First-principles data

DFT-r2SCAN predicts that a (1 5 0) slab of SmMnSi$_2$ (Cmcm) (Mn termination above 2 Si) has an average surface stress (f$_{xx}$ + f$_{yy}$)/2 (positive in tension) of 0.6 N/m.
DFT-r2SCAN gives Cu$_3$MnCr$_4$O$_{12}$ (Im$\bar{3}$) a modulus of rigidity (G) of 110 GPa and a Young's modulus of 284 GPa.
DFT-r2SCAN predicts that a (1 0 0) slab of ScFe$_4$Al$_8$ (I4/mmm) (Al termination above Al and 4 Fe) has an electron work function of 4.38 eV.
DFT-r2SCAN gives Zn$_8$GaAl$_6$ (P$\bar{3}$) a plasma frequency ω$_p$ of 7.02 eV, a Fermi velocity v$_F$ (rms) of 9.54 ×10⁵ m/s, a ρ$_0$ × λ of 10.2 ×10⁻¹⁶ Ω m², a lowest plasma frequency ω$_p$ of 6.98 eV, a largest principal value of ω$_p$ of 7.11 eV and a ρ × λ (best axis) of 9.71 ×10⁻¹⁶ Ω m².
DFT-r2SCAN gives Ag$_4$PdF$_7$ (P1) an electron DOS effective mass of 3.6 m₀, an effective conduction band density of states (300 K) of 1.7e+20 per cm³, an energy distance to the next-lowest conduction band with the same spin orientation of 0.97 eV, an opposite-spin CB edge relative to the overall CB minimum of 0.99 eV, an effective mass of a hole (m*$_h$) of 10 m₀ and a hole DOS mass m$_{dh}$ of 7.5 m₀.
r2SCAN+rVV10 predicts that Mn$_3$Te$_2$Cl$_4$ (Pnnm) has a mass density of 4.28 g/cc, a ΔE vs. competing phases of 100 meV per atom and a cohesive energy of 3.44 eV/atom.
r2SCAN+rVV10 shifted to the HSE06 gap gives Rb$_3$AgHg$_2$Cl$_8$ (P$\bar{3}$m1) a n(0) of 1.83, a clamped-ion dielectric permittivity ε(∞) of 3.33, a refractive index n (λ = 589 nm) of 1.90, an optical anisotropy Δn in the long-wavelength limit of 0.068, a birefringence at a wavelength of 589 nm of 0.054 and a direct absorption edge (α = 1 μm⁻¹) of 2.97 eV.
DFT-HSE06 gives LiPH2Se2 (C2/m) a theoretical bandgap energy of 2.46 eV.
r2SCAN+rVV10 with HSE06 band edges gives 1L ZrS$_2$/Ga (010) (remark: this method failed a lab check: a barrier's change between two contacts, against spectra) a barrier height Φ$_{Bn}$ of 0.375 eV and a barrier height Φ$_{Bp}$ of 1.61 eV.
DFT-r2SCAN predicts that Ga substituting for Si (site 2 of 10) in GeSi$_{10}$C (P3m1) (1 out of 40) (remark: doubtful: the moment doesn't fit the electron count, so bands are partly filled on this k-mesh) has a net spin magnetic moment per cell of 0.777 μ_B and a largest atomic spin magnetic moment of 0.053 μ_B.
DFT-r2SCAN gives SrMgZn$_{17}$ (R3m) an occupation n_3d per Zn atom of 10 and an occupied Zn 3d band centre relative to E$_F$ of -7.80 eV.
DFT-HSE06 gives ZrC$_{12}$ (Fm$\bar{3}$m) (lattice parameters set to ZrB$_{12}$ values) an electronic DOS in a window of about ±0.4 eV centered on the Fermi energy of 0.369 states/eV per atom.